DFT results

crystal	space group	system	functional	result
MnIn2SnO6	R-3	-	r2SCAN+U	mean electron mass 0.28 electron masses
ScCo12B6	R-3m	-	r2SCAN + SOC	spin magnetisation 0.63 T
Mg5ZnO6	C2/m	p-type conduction	r2SCAN + SOC	highest power factor over relaxation time (300 K) 8.3 ×10¹⁰ W/(m K² s); highest power factor over relaxation time (600 K) 26 ×10¹⁰ W/(m K² s); highest power factor over relaxation time (900 K) 37 ×10¹⁰ W/(m K² s)
Sr2Bi2O5	P21/m	-	r2SCAN	elastic constant (C46) 1.1 GPa
Ti3GaN	Cmcm	-	r2SCAN	plasma energy 3.7 eV; root mean square Fermi speed 0.36 ×10⁶ m/s; states of both spins at Fermi level 0.56 per eV per atom; electron phonon coupling lambda 0.37; transport electron phonon coupling 0.40; phonon energy below which half of the transport coupling lies 29 meV
F-43m AlP(100) on Fm-3m MgSe(100)	-	-	r2SCAN+rVV10	work of separation 1.19 J/m²; shortest distance across 2.63 Å; interface dipole 1.40 eV
CdS0.375Te0.625	P63mc	random alloy	r2SCAN+rVV10	volume 30.7 Å³ per atom
LiMgVO4	Cmcm	-	r2SCAN	field gradient Vzz (Li) -0.16 ×10²¹ V/m²; field gradient's asymmetry (Li) 0.03; quadrupole coupling size (Li) 0.155 MHz; highest NQR line (Li) 0.077 MHz; field gradient Vzz (Mg) -0.46 ×10²¹ V/m²; field gradient's asymmetry (Mg) 0.46
NiAs-type AlAs	P63/mmc	-	MS1	density of states within about 0.2 eV of the Fermi level 0.161 states/eV per atom; mean Fermi velocity 7.474 10⁵ m/s
LiUO3	R3c	-	r2SCAN+U	mean phonon frequency (Li) 347 cm-1; mean phonon frequency (U) 147 cm-1; mean phonon frequency (O) 358 cm-1
pseudobrookite-type Ga2TiO5	-	-	r2SCAN	energy of formation -2.51 eV per atom
Cm2Sb	I4/mmm	-	r2SCAN+rVV10	net moment 15.71 μB per formula unit; magnetisation 2.09 T; spin polarisation at Fermi level 18 %
BaMnO2Se	Cmcm	(131) surface, ending in MnO over O	r2SCAN	moment within spheres of topmost atoms (Mn) 3.07 μB
BeHg2Zn2Se5	I-4m2	-1.2% uniaxial strain parallel to [100]	PET-OMAD-S+D3(BJ) (machine-learned potential)	energy relative to the unstrained cell 0.665 meV/atom; uniaxial stress, positive in tension -0.774 GPa
Ca4MgAl10C10	C2/m	-	r2SCANh	volume 12.6 Å³ per atom
Ta2O5 (tantalum(V) oxide)	C2	negative charge carriers (e⁻)	r2SCAN + SOC	Seebeck coefficient at 900 K (doping 1e+18 per cm³) -757 μV/K; Seebeck coefficient at 900 K (doping 1e+19 per cm³) -559 μV/K; Seebeck coefficient at 900 K (doping 1e+20 per cm³) -363 μV/K; Seebeck coefficient at 900 K (doping 1e+21 per cm³) -182 μV/K